{"formula": "monoclinic InTaSe4", "sg": "P2/c", "case": "+2% uniaxial strain along [100], other dimensions held", "xc": "PBEsol", "lowest optical phonon at the zone centre (negative if imaginary) [cm⁻¹]": -28.94}
{"formula": "trigonal NbWSSe3", "sg": "P3m1", "case": "at 2 GPa", "xc": "GFN1-xTB (tight binding)", "lowest optical phonon at the zone centre (negative if imaginary) [cm⁻¹]": 20.43}
{"formula": "CdO2", "sg": "Pa-3", "case": "on the lattice of ZnO2", "xc": "r2SCAN", "lowest optical phonon at the zone centre (negative if imaginary) [cm⁻¹]": -83.51}
{"formula": "NbPt2", "sg": "Fd-3m", "xc": "SG4", "lowest optical phonon at the zone centre (negative if imaginary) [cm⁻¹]": -67.26}
{"formula": "Y3InN", "sg": "Pm-3m", "case": "+0.75% biaxial strain in the (001) plane", "xc": "BEEF-vdW", "lowest optical phonon at the zone centre (negative if imaginary) [cm⁻¹]": 110.3}
{"formula": "monoclinic Cu3In2GaO6", "sg": "C2/m", "xc": "PBEsol", "lowest optical phonon at the zone centre (negative if imaginary) [cm⁻¹]": 56.26}
{"formula": "tetragonal MgNb2Rh3", "sg": "P4/mmm", "xc": "r2SCAN", "lowest optical phonon at the zone centre (negative if imaginary) [cm⁻¹]": 84.71}
{"formula": "cubic FrCsPb2F6", "sg": "Fm-3m", "case": "-0.8% biaxial strain in the (111) plane", "xc": "HSE06", "lowest optical phonon at the zone centre (negative if imaginary) [cm⁻¹]": -59.27}
{"formula": "trigonal Cd3HgSSe3", "sg": "P3m1", "xc": "Stillinger-Weber (force field)", "lowest optical phonon at the zone centre (negative if imaginary) [cm⁻¹]": 43.62}
{"formula": "rhombohedral Al2B3P4Sb", "sg": "R3m", "xc": "LDA", "lowest optical phonon at the zone centre (negative if imaginary) [cm⁻¹]": 77.49}
{"formula": "rhombohedral LaCuAs2", "sg": "R-3m", "xc": "r2SCAN", "lowest optical phonon at the zone centre (negative if imaginary) [cm⁻¹]": 93.37}
{"formula": "tetragonal Ag2CdI4", "sg": "P-42m", "xc": "PBEsol", "lowest optical phonon at the zone centre (negative if imaginary) [cm⁻¹]": 28.20}
{"formula": "rhombohedral Ge5SSe2Te2", "sg": "R3m", "case": "+2% biaxial strain in the (0001) plane", "xc": "PBEsol", "lowest optical phonon at the zone centre (negative if imaginary) [cm⁻¹]": -41.32}
{"formula": "monoclinic C16H6Cl2N4", "sg": "P2_1/c", "case": "at 4 GPa", "xc": "rVV10", "lowest optical phonon at the zone centre (negative if imaginary) [cm⁻¹]": 30.97}
{"formula": "cubic WMoPtAl", "sg": "F-43m", "xc": "MACE-MPA-0 (machine-learned potential)", "lowest optical phonon at the zone centre (negative if imaginary) [cm⁻¹]": 97.04}
{"formula": "tetragonal Ag2Ru5", "sg": "I4/mmm", "xc": "PBEsol", "lowest optical phonon at the zone centre (negative if imaginary) [cm⁻¹]": 74.17}
{"formula": "orthorhombic K2PtS2", "sg": "Immm", "xc": "PBEsol", "lowest optical phonon at the zone centre (negative if imaginary) [cm⁻¹]": 87.83, "mean lattice thermal conductivity at 300 K [W/(m K)]": 3.466, "mean lattice thermal conductivity at 300 K with a single isotope of each element [W/(m K)]": 3.495}
{"formula": "cubic TaCo4Au", "sg": "F-43m", "xc": "HSE06", "remark": "doubtful", "lowest optical phonon at the zone centre (negative if imaginary) [cm⁻¹]": -195.1}
{"formula": "YLu3Sb2Te2", "sg": "Cm", "xc": "PBEsol", "lowest optical phonon at the zone centre (negative if imaginary) [cm⁻¹]": 63.49}
{"formula": "monoclinic RbAuO2", "sg": "C2/m", "xc": "SevenNet-l3i5+D3(BJ) (machine-learned potential)", "lowest optical phonon at the zone centre (negative if imaginary) [cm⁻¹]": 58.17}
{"formula": "trigonal NaScS2O8", "sg": "P-3m1", "xc": "r2SCAN", "lowest optical phonon at the zone centre (negative if imaginary) [cm⁻¹]": -28.78, "mean electronic relative permittivity": 2.700, "long-wavelength refractive index (mean over directions)": 1.643, "birefringence (extraordinary less ordinary index)": -0.035, "expt.": "NaScS2O8 (β): refractive index = 1.569 (single crystal, at 589 nm, greatest principal value)"}
{"formula": "monoclinic Rb2ThCl4IBr", "sg": "Cm", "xc": "PBEsol", "lowest optical phonon at the zone centre (negative if imaginary) [cm⁻¹]": 21.10, "mean electronic relative permittivity": 3.043, "long-wavelength refractive index (mean over directions)": 1.744}
{"formula": "cubic TiAuIn", "sg": "F-43m", "xc": "PET-OMAD-S (machine-learned potential)", "lowest optical phonon at the zone centre (negative if imaginary) [cm⁻¹]": 171.6, "mean lattice thermal conductivity at 300 K [W/(m K)]": 14.85, "mean lattice thermal conductivity at 300 K with a single isotope of each element [W/(m K)]": 14.90}
{"formula": "MgNi", "sg": "P4/mmm", "xc": "PBEsol", "lowest optical phonon at the zone centre (negative if imaginary) [cm⁻¹]": 275.2}
{"formula": "tetragonal KBaSeBr", "sg": "P4/mmm", "xc": "PET-OMAD-S (machine-learned potential)", "lowest optical phonon at the zone centre (negative if imaginary) [cm⁻¹]": 43.32, "mean lattice thermal conductivity at 300 K [W/(m K)]": 2.991, "lattice thermal conductivity across the c axis at 300 K [W/(m K)]": 3.216, "lattice thermal conductivity along the c axis at 300 K [W/(m K)]": 2.542, "mean lattice thermal conductivity at 300 K with a single isotope of each element [W/(m K)]": 3.016}
{"formula": "trigonal Ga4Te3Se", "sg": "P3m1", "case": "+2.25% shear strain between [0001] and [11-20]", "xc": "rVV10", "lowest optical phonon at the zone centre (negative if imaginary) [cm⁻¹]": 16.10}
{"formula": "tetragonal SrAl2SnSi", "sg": "I4mm", "xc": "PBEsol", "lowest optical phonon at the zone centre (negative if imaginary) [cm⁻¹]": 91.41, "resistivity from phonons at 300 K (in the basal plane) [μΩ cm]": 33.27, "resistivity from phonons at 300 K (along c) [μΩ cm]": 36.24, "electron-phonon coupling constant λ": 0.566, "electrons' mean free path at 300 K [nm]": 6.400}
{"formula": "Ca2Al2Se5", "sg": "P-3m1", "xc": "optB88-vdW", "lowest optical phonon at the zone centre (negative if imaginary) [cm⁻¹]": 37.48}
{"formula": "YAgOSe", "sg": "R-3m", "xc": "PBEsol", "lowest optical phonon at the zone centre (negative if imaginary) [cm⁻¹]": 76.08}
{"formula": "monoclinic BaSrGe4As4", "sg": "P2/m", "xc": "rVV10", "lowest optical phonon at the zone centre (negative if imaginary) [cm⁻¹]": 55.74}
{"formula": "trigonal La2AgGa3", "sg": "P3m1", "xc": "PET-OMAD-S (machine-learned potential)", "lowest optical phonon at the zone centre (negative if imaginary) [cm⁻¹]": 79.76}
{"formula": "C10H8Br2Fe", "sg": "P21", "case": "at 4 GPa", "xc": "rVV10", "lowest optical phonon at the zone centre (negative if imaginary) [cm⁻¹]": 48.53}